DFT results

PBEsol+DMFT predicts that NiB2SiO6 (R-3) has a long-time d-shell moment in the paramagnet (maximum over sites) of 1.889 Bohr magnetons and a largest instantaneous d-shell moment m_inst of 1.918 Bohr magnetons.
PBEsol+DMFT gives Er4Co4BC3 (Fmmm) a long-time d-shell moment in the paramagnet (maximum over sites) of 0.733 Bohr magnetons, a largest instantaneous d-shell moment m_inst of 1.550 Bohr magnetons and an effective mass enhancement of 2.276.
PBEsol+DMFT predicts that the Mg-Sc-Rh-Pt compound MgScRhPt (P4/nmm) has a long-time d-shell moment in the paramagnet (maximum over sites) of 0.056 Bohr magnetons, a largest instantaneous d-shell moment m_inst of 1.092 Bohr magnetons and an effective mass enhancement of 1.050.
PBEsol+DMFT predicts that the Nb-Ni-Ga compound NbNi2Ga (P4/mmm) has a long-time d-shell moment in the paramagnet (maximum over sites) of 0.118 Bohr magnetons, a largest instantaneous d-shell moment m_inst of 1.738 Bohr magnetons and an effective mass enhancement of 1.263.
PBEsol+DMFT predicts that the Fe-Co-Ni compound FeCo2Ni2 (R3m) ((0001)-plane biaxial strain: -1.5%) has a long-time d-shell moment in the paramagnet (maximum over sites) of 1.395 Bohr magnetons, a largest instantaneous d-shell moment m_inst of 2.206 Bohr magnetons and an effective mass enhancement of 2.283.
PBEsol+DMFT predicts that VSi (P213) has a long-time d-shell moment in the paramagnet (maximum over sites) of 0.158 Bohr magnetons, a largest instantaneous d-shell moment m_inst of 1.868 Bohr magnetons and an effective mass enhancement of 1.246.
PBEsol+DMFT predicts that CoPt (I41/amd) has a long-time d-shell moment in the paramagnet (maximum over sites) of 1.162 Bohr magnetons, a largest instantaneous d-shell moment m_inst of 1.756 Bohr magnetons and an effective mass enhancement of 2.556.
PBEsol+DMFT gives hafnium ruthenium aluminum carbide (Hf4RuAlC2) (P-6m2) a long-time d-shell moment in the paramagnet (maximum over sites) of 0.145 Bohr magnetons, a largest instantaneous d-shell moment m_inst of 1.490 Bohr magnetons and an effective mass enhancement of 1.089.
PBEsol+DMFT gives TiVMo2O6 (R3) a long-time d-shell moment in the paramagnet (maximum over sites) of 2.236 Bohr magnetons and a largest instantaneous d-shell moment m_inst of 2.537 Bohr magnetons.
PBEsol+DMFT predicts that the Ta-Pd-Pt compound Ta4PdPt5 (Amm2) has a long-time d-shell moment in the paramagnet (maximum over sites) of 0.008 Bohr magnetons, a largest instantaneous d-shell moment m_inst of 0.801 Bohr magnetons and an effective mass enhancement of 1.004.
PBEsol+DMFT predicts that CuSiSO2 (Pmc2_1) (at a pressure of 2 GPa) has a long-time d-shell moment in the paramagnet (maximum over sites) of 0.050 Bohr magnetons, a largest instantaneous d-shell moment m_inst of 0.405 Bohr magnetons and an effective mass enhancement of 1.026.
PBEsol+DMFT predicts that gamma′-TiCo3 (+2.4% axial strain along [111] at fixed cross-section) has a long-time d-shell moment in the paramagnet (maximum over sites) of 0.369 Bohr magnetons, a largest instantaneous d-shell moment m_inst of 1.616 Bohr magnetons and an effective mass enhancement of 1.699.
PBEsol+DMFT gives the Co-Ni-Cu compound CoNiCu (P4mm) a long-time d-shell moment in the paramagnet (maximum over sites) of 1.151 Bohr magnetons, a largest instantaneous d-shell moment m_inst of 1.683 Bohr magnetons and an effective mass enhancement of 2.802.
PBEsol+DMFT predicts that the (001) surface of TiTa (P4/nmm) (6.4 Å film) has a long-time d-shell moment in the paramagnet (maximum over sites) of 0.188 Bohr magnetons, a largest instantaneous d-shell moment m_inst of 1.674 Bohr magnetons and an effective mass enhancement of 1.138.
PBEsol+DMFT predicts that lithium niobite (R3m) has a long-time d-shell moment in the paramagnet (maximum over sites) of 0.000 Bohr magnetons and a largest instantaneous d-shell moment m_inst of 1.509 Bohr magnetons.
PBEsol+DMFT predicts that BaCuSO6 (P312) has a long-time d-shell moment in the paramagnet (maximum over sites) of 0.221 Bohr magnetons, a largest instantaneous d-shell moment m_inst of 0.943 Bohr magnetons and an effective mass enhancement of 1.212.